Calculated properties

r²SCAN+U gives Rb2Ni(SO4)2·6H2O [P21/c] a magnitude of e²qQ/h at the Ni site of 10.9 MHz, a highest zero-field quadrupole resonance frequency of the Ni nuclei of 5.61 MHz, an EFG tensor eigenvalue Vzz for S of -0.63 ×10²¹ V/m², a (Vxx − Vyy)/Vzz at the S site of 0.70, a magnitude of e²qQ/h at the S site of 1.06 MHz and a highest zero-field quadrupole resonance frequency of the S nuclei of 0.572 MHz.
DFT-r2SCAN gives Mg2InSn [No. 123] a density of states at the Fermi level with spin-orbit coupling of 0.36 per eV per atom.